PBEsol run on CaF2-type platinum dialuminide, at 1.5 GPa finished: lattice constant a = 5.876 Å, density = 8.153 g/cm³, mean distance to the nearest neighbour = 2.544 Å, shortest distance from Pt to its first shell of neighbours = 2.544 Å, longest distance from Pt to its first shell of neighbours = 2.544 Å, change in volume = -1.052 %; vs lab value: PtAl2 (cF12, Fm-3m) at ambient pressure: a = 5.92 Å; PtAl2 (Fm-3m) at ambient pressure: density = 7.963 g/cm³ (X-ray)
r2SCAN run on HgZnSSe in Pmm2 finished: shear modulus (Hill average) = 20.87 GPa, Young's modulus (Hill average) = 56.31 GPa, Poisson's ratio (Hill average) = 0.349, longitudinal speed of sound in a polycrystal = 3.732 km/s, transverse speed of sound in a polycrystal = 1.798 km/s
HSE06@PBE run on (110)-oriented cubic indium(III) phosphide surface in F-43m, no. 216, 4.2 Å film finished: surface ionization energy = 5.76 eV; vs lab value: surface ionisation energy = 5.68 eV (single crystal, (110) face, photoelectric threshold)
PBEsol run on Al2 Nb1 Ta1 in I4/mmm, no. 139 finished: density = 8.303 g/cm³, mean distance to the nearest neighbour = 2.806 Å, lattice constant a = 3.968 Å, lattice constant c = 8.329 Å, mean distance from the Nb site to its 12 nearest neighbours = 2.853 Å
r2SCAN+rVV10, from the optical spectrum run on Ba4Mg21Te5 in P321, wavelength: 633, thickness: 10 finished: plasma energy of the free electrons = 2.34 eV
HSE06 run on In1 N2 Sc1 in P3m1, no. 156, -3% biaxial strain in the (0001) plane finished: theoretical band gap = 2.53 eV
LDA run on ilmenite-type MnGeO3 in R-3 finished: theoretical smallest direct gap = 1.169 eV
LAK run on rock-salt SrS in Fm-3m finished: electron effective mass = 0.44 electron masses